Computed values

formula; space group; system; functional; computed band-gap energy [eV]
rubidium dichromate (Rb2Cr2O7); P21/c; -; HSE06; 4.35
intermetallic ZrNiCuAl; P-6m2; (11-20) surface plane, film 4.1 angstroms in thickness; r²SCAN; 0.00